{"compound": "AlCuSe₄Sn", "space_group": "Imma", "system": "neutral Cu self-interstitial, simulation box of 28 atoms", "method": "DFT-r2SCAN", "greatest distance moved by any host atom [Å]": 0.089}
{"compound": "Ba2TiRuO6", "space_group": "I4/mmm", "system": "neutral O interstitial, 30-atom cell", "method": "DFT-r2SCAN", "greatest distance moved by any host atom [Å]": 0.478}
{"compound": "AtOTl₃", "space_group": "P6₃/mmc", "system": "neutral At self-interstitial, simulation box of 30 atoms", "method": "DFT-r2SCAN", "greatest distance moved by any host atom [Å]": 0.742}
{"compound": "AgCo₄Se₈", "space_group": "I-4m2", "system": "neutral Se self-interstitial, simulation box of 26 atoms", "method": "DFT-r2SCAN", "greatest distance moved by any host atom [Å]": 0.210}
{"compound": "Mo₂S₃Se", "space_group": "Pmc2₁", "system": "neutral Cu at an interstitial site, simulation box of 24 atoms", "method": "r2SCAN+D3(BJ)", "greatest distance moved by any host atom [Å]": 0.104}
{"compound": "ZrCoGa2", "space_group": "Cmcm", "system": "neutral N interstitial, 32-atom cell", "method": "DFT-r2SCAN", "greatest distance moved by any host atom [Å]": 0.167}